crystal, space group, functional, remark, magnetic moment [μB per formula unit]
wurtzite magnesium telluride, -, DFT (r2SCAN), -, 0.00
Pt4Ni, No. 12, hybrid DFT (HSE06), doubtful: the cell isn't fully relaxed; other calculations of this phase find no net moment, 2.98
VSnO4, No. 65, revTPSS, -, 1.00
AgCdAsO4, No. 43, DFT (r2SCAN), -, 0.00